formula & space group & system & functional & remark & result \\
\hline
defect chalcopyrite ZnIn$_2$Te$_4$ (100) on cubic LiI (100) & - & - & r²SCAN+rVV10 with HSE06 band edges & - & valence-band edge of ZnIn$_2$Te$_4$ above that of LiI 0.389 eV; conduction-band edge of ZnIn$_2$Te$_4$ above that of LiI -3.13 eV \\
rhombohedral Ti-Pt-Al compound Ti$_2$PtAl$_3$ & R$\bar{3}$m & - & PBEsol & - & calculated energy gap 0.00 eV \\
glassy Ge$_{28}$Sb$_{42}$Se$_{30}$ & - & - & r²SCAN with HSE06's shift & a learned potential made the glass & real part of the refractive index at 1550 nm 4.850 \\
triclinic BaLa$_2$TeO$_8$ & P$\bar{1}$ & - & r2SCAN & - & density of states effective mass for electrons 0.72 m_e; conduction band effective density of states N$_c$ at 300 K 1.5e+19 cm^-3; energy difference between the first and second conduction bands 1.45 eV; effective mass of holes 5.5 m_e; DOS effective mass m*$_{DOS}$ (holes) 5.6 m_e; effective density of states in the valence band at 300 K 3.3e+20 cm^-3 \\
tetragonal rubidium titanium fluoride Rb$_3$TiF$_7$ & P4/mbm & - & HSE06 & - & calculated minimum direct band gap 5.28 eV; calculated fundamental gap including spin–orbit effects 5.26 eV \\
monoclinic GdTlSiSe$_4$ & P2$_1$ & - & r²SCAN+rVV10 & - & largest sphere-integrated spin magnetisation 7.00 μB; average spin splitting in the highest 1 eV of occupied states 0.010 eV; splitting between spin-up and spin-down bands averaged over the bottom 1 eV of empty states 0.008 eV; altermagnetic stabilisation energy, min E$_{other}$ − min E$_{AM}$ 0.0 meV per magnetic atom \\
amorphous Si64Mg19La17 oxide & - & - & HSE06 & a learned potential made the glass & calculated band gap including tail states 5.776 eV \\
monoclinic iron niobium telluride FeNbTe$_3$ & P2$_1$/m & - & r²SCAN+rVV10 & - & bulk modulus 28 GPa \\
tetragonal beryllium copper gallium telluride Be$_2$CuGaTe$_4$ & I$\bar{4}$2m & iodine atom occupying a tellurium lattice site (I$_{\mathrm{Te}}$), on 1 of 16 sublattice sites & PBEsol & - & substitution energy 0.99 eV \\
orthorhombic La$_3$P$_2$Se & Immm & - & r²SCAN+rVV10 & - & elastic constant C$_{44}$ 31.8 GPa; elastic constant C$_{55}$ 78.6 GPa; elastic constant C$_{66}$ 32.0 GPa \\
trigonal lithium magnesium aluminum fluoride LiMgAlF$_6$ & P312 & temperature: 300 & Boltzmann equation in PET-MAD, on a structure that the potential relaxed and DFT didn't & - & off-diagonal fraction κ$_{OD}$/κ$_L$ at 300 K (phonon Boltzmann transport, MLFF) 6.00 %; τ$_{4ph}$⁻¹/τ$_{tot}$⁻¹ for heat-carrying phonons at T = 300 K (machine-learned potential, Boltzmann equation) 5.0 %; Λ$_{50}$ at 300 K (phonon BTE, MLIP) 17.8 nm; a-axis lattice thermal conductivity at 300 K (BTE, machine-learned potential) 8.04 W m⁻¹ K⁻¹; lattice contribution to the thermal conductivity along b at 300 K (Boltzmann transport, ML interatomic potential) 8.04 W m⁻¹ K⁻¹; lattice thermal conductivity along the c axis at 300 K (BTE, MLIP) 8.40 W m⁻¹ K⁻¹ \\
akimotoite (MgSiO$_3$) & - & chlorine atom occupying an oxygen lattice site (Cl$_{\mathrm{O}}$) & r²SCAN with HSE06 band edges & further charges may be stable & unpaired electron count at charge +1 0.00; unpaired electron count at charge 0 1 \\
monoclinic lanthanum sulfide La$_2$S$_3$ & C2/m & (010) facet, thickness t = 6.3 Å & HSE06 & - & average nearest-neighbour interatomic distance 2.766 angstrom; distance between the top and bottom atomic planes of the slab 4.059 angstrom; minimum nearest-neighbour distance 2.732 angstrom \\
tetragonal yttrium cobalt nickel silicide YCoNiSi$_2$ & I$\bar{4}$m2 & (101) facet, top layer half a layer of Y, then Co & r2SCAN & - & vacuum work function 3.34 eV \\
orthorhombic Ba-Ag-Al compound BaAg$_3$Al & Cmcm & - & r2SCAN & metallic, and in good metals electrons carry most of the heat & bulk-to-shear modulus ratio 3.14; longitudinal speed of sound 3.26 km/s; v$_t$ 1.54 km/s; average sound speed v$_{avg}$ 1.74 km/s; T$_{Debye}$ 182 K; κ$_{ph}$,min 0.44 W m⁻¹ K⁻¹ \\
tetragonal InCuSiS$_4$ & I$\bar{4}$ & indium antisite on the silicon site (In$_{\mathrm{Si}}$), at the chemical potential limit most favorable to the defect & r²SCAN with HSE06 band edges & further charges may be stable & E$_{form}$ (E$_F$ at midgap) 0.60 eV \\